DFT results

B₅C₂N₅ in No. 8
functional: r²SCAN
total magnetic moment per atom: 0.0 μB per atom

manganese chromate (MnCrO₄) in No. 63
functional: r²SCAN+U
total magnetic moment per atom: 0.8 μB per atom
expt.: Mn0.5Cr0.5O2 (alloy, orthorhombically distorted rutile, CaCl2 type, Pnnm): saturation moment per atom 0.107 μB

iron monoaluminide (FeAl) in No. 74, P = 4 GPa
functional: HSE
remark: doubtful: the cells may differ in a second way, such as a distortion that only some of them made, so their differences needn't come from the stated change
total magnetic moment per atom: 1.2 μB per atom

La7VO7Se5 in Cmcm
functional: r²SCAN
total magnetic moment per atom: 0.1 μB per atom

ScTi3N5 in C2/m
functional: r²SCAN
total magnetic moment per atom: 0.0 μB per atom

Ti₂FeCu in No. 123
functional: r²SCAN
total magnetic moment per atom: 0.1 μB per atom

TlCu2SbSe4 in P3121
functional: r²SCAN+rVV10
total magnetic moment per atom: 0.0 μB per atom

PaMn2Si2C in P4/mmm
functional: r²SCAN
total magnetic moment per atom: 0.0 μB per atom

MnIrCoAl in P4/nmm, +2.4% uniaxial strain along [001], other dimensions held
functional: MS-B86bl
total magnetic moment per atom: 1.1 μB per atom

SrMgCr(PO₄)₂ in No. 2
functional: r²SCAN+U
total magnetic moment per atom: 0.0 μB per atom

La2W2O9 in P-1
functional: HSE
total magnetic moment per atom: 0.0 μB per atom

Tl2InPuS4 in P2/m
functional: r²SCAN+rVV10
total magnetic moment per atom: 0.0 μB per atom